DFT results

compound & space group & theory & result \\
\hline
Fr3 I8 Mn2 & R-3m, #166 & r2SCAN meta-GGA & mean spins with what they induce (Mn) 4.49 μB \\
ZrCo3B & Pm-3m & r2SCAN meta-GGA & mean spins with what they induce (Co) 0.51 μB \\